DFT results

* Mg1 N2 Zr1 in I41/amd, (100) surface plane: HSE06, as a correction to r2SCAN surface HSE06 ionisation potential (IP) 4.64 eV, surface EA (HSE06) 3.04 eV
* Ca2 Mn1 Mo7 Na1 O32 Sr5 in P-4, (001) surface plane: HSE06, as a correction to r2SCAN+rVV10 surface HSE06 ionisation potential (IP) 8.14 eV, surface hybrid-functional (HSE06) electron affinity at the most stable facet 5.79 eV
* Mg1 N2 Zn2 in P-3m1, (0001) surface plane: HSE06, as a correction to r2SCAN+rVV10 surface HSE06 ionisation potential (IP) 3.97 eV, surface hybrid-functional (HSE06) electron affinity at the most stable facet 2.29 eV